{"formula": "Ir2NbTi", "sg": "P4/mmm, no. 123", "xc": "r²SCAN", "unit-cell volume [Å³]": 61.48, "number of formula units Z": 1}
{"formula": "Al6PSb5", "sg": "Pm, no. 6", "xc": "PET-OMat-S (machine-learned potential)", "unit-cell volume [Å³]": 341.5, "number of formula units Z": 1, "volume per atom [Å³]": 28.46}
{"formula": "Sc6S", "sg": "P-31m, no. 162", "xc": "GGA-PBEsol", "unit-cell volume [Å³]": 159.5, "number of formula units Z": 1, "volume per atom [Å³]": 22.78}
{"formula": "InPSSe3", "sg": "P1, no. 1", "xc": "r²SCAN", "unit-cell volume [Å³]": 167.2, "number of formula units Z": 1}
{"formula": "Cr3Si-type PtTa3", "xc": "DFT-LDA", "unit-cell volume (Z = 2) [Å³]": 133.3}
{"formula": "PdBa2H4", "sg": "I4/mmm, no. 139", "xc": "vdW-DF-cx", "unit-cell volume [Å³]": 240.2, "number of atoms in the cell": 14, "volume per atom [Å³]": 17.15}
{"formula": "praseodymium orthotantalate", "sg": "I4_1/amd, no. 141", "xc": "r²SCAN", "unit-cell volume [Å³]": 388.6, "number of atoms in the cell": 24, "volume per atom [Å³]": 16.19}
{"formula": "AlGa3Sb3As", "sg": "Pm, no. 6", "xc": "PET-OMat-S (machine-learned potential)", "unit-cell volume [Å³]": 228.4, "number of formula units Z": 1}